DFT results

compound & symmetry & system & functional & remark & result \\
\hline
Bi2Sn2S5 & P-3m1 & 119Sn Mössbauer spectrum & r2SCAN+rVV10 & - & Sn Mössbauer isomer shift with respect to CaSnO$_3$ or SnO$_2$ 3.84 mm/s; nuclear quadrupole splitting of Sn 0.02 mm/s; main component V$_{zz}$ of the EFG tensor at Sn -0.21 ×10²¹ V/m²; quadrupole asymmetry parameter for tin 0.00 \\
melt-quenched amorphous Zr$_{11.9}$Ta$_{11.3}$Si$_{8.2}$O$_{68.6}$ & - & - & DFT (r2SCAN) & a learned potential made the glass & ε(0) 14.129 \\
Pd$_2$Sn$_8$Sb (palladium tin antimonide) & P1 & - & DFT (r2SCAN) & - & ω$_p$ 3.45 eV; Fermi velocity v$_F$ (rms) 5.71 ×10⁵ m/s; ρ$_{0λ}$ product 25.6 ×10⁻¹⁶ Ω m²; min. plasma freq. 3.17 eV; largest principal plasma frequency 3.71 eV; resistivity–mean free path product along the best axis 22.8 ×10⁻¹⁶ Ω m² \\
BaCaAu$_2$In intermetallic & I-4m2 & - & DFT (r2SCAN) & - & computed band gap E$_g$ 0.0 eV \\
La$_2$Fe$_2$Al intermetallic & Cmmm & - & DFT (r2SCAN) & - & magnetic moment per atom 0.0 Bohr magnetons per atom \\
MgNi$_2$O$_3$ (magnesium nickel oxide) & C2/m & - & DFT (r2SCAN) & - & magnetic moment per atom 0.0 Bohr magnetons per atom \\
CaIrO3-type MgGeO$_3$ & - & interstitial iron (Fe$_{i}$) & r2SCAN, against HSE06's band edges & - & defect donor level below the conduction band edge 0.79 eV; distance of the deepest charge transition level from the closer band edge 2.09 eV \\
NaGaCl2F2 & Cmcm & - & r2SCAN shifted to the HSE06 gap & - & refractive index in the long-wavelength limit 1.56; optical permittivity ε$_{opt}$ 2.43; refractive index at 589 nm 1.58; long-wavelength Δn 0.118; optical birefringence at 589 nm 0.126; constringence 52 \\